Crystal	Space group	Method	Remark	Result
SnCN2H5Br3	Amm2	DFT (LDA)	-	cell volume (Z = 2) 390.8 Å³
Sn2ZnO3	P21/m, monoclinic	rev-vdW-DF2	-	conventional cell volume 216.1 Å³; number of formula units Z 2
CdZnMn2Te4	I-42m	r2SCAN+rVV10	-	unit cell volume (16 atoms) 495.4 Å³
double perovskite Ba2ScTaO6	-	DFT-r2SCAN	-	volume of the conventional unit cell (Z = 4) 558.8 Å³
Nb5GaSn2	I4/mcm, tetragonal	DFT-r2SCAN	-	unit cell volume (Z = 4) 587.2 Å³
ScGaAl2N4	Pm, monoclinic	DFT-r2SCAN	-	unit cell volume (8 atoms) 92.61 Å³
Ag5Tl3	C2/m	DFT-PBEsol	doubtful: the cells may differ in a second way, such as a distortion that only some of them made, so their differences needn't come from the stated change	cell volume V (16 atoms) 321.5 Å³
Zr6FeSe2	P-62m, hexagonal	HSE12	-	volume of the conventional unit cell (9 atoms) 172.0 Å³
Zr4AlN3	P63/mmc, hexagonal	PET-OMat-S (machine-learned potential)	-	cell volume 229.5 Å³; number of formula units Z 2
schreibersite (Fe3P)	-	OFR2	-	unit cell volume (32 atoms) 349.4 Å³
HfAgGa	P-6m2, hexagonal	rev-vdW-DF2	-	unit cell volume (3 atoms) 54.25 Å³
CsCl-type InSe	-	PET-MAD-S 1.6 (machine-learned potential)	-	cell volume V (Z = 1) 46.68 Å³; volume per atom 23.34 Å³
SrSm2S2F4	C2/m, monoclinic	DFT-PBEsol	-	cell volume (18 atoms) 304.4 Å³; volume per atom 16.91 Å³
InB4As5	R3m, rhombohedral	GFN1-xTB (tight binding)	-	unit cell volume (hexagonal axes, 30 atoms) 446.5 Å³
In2Ge3Sb2	Imm2, orthorhombic	r2SCAN+rVV10	-	volume of the conventional unit cell (Z = 4) 821.2 Å³
SnSi3	Cmcm	DFT-r2SCAN	-	unit cell volume 374.5 Å³; number of formula units Z 4; volume per atom 23.41 Å³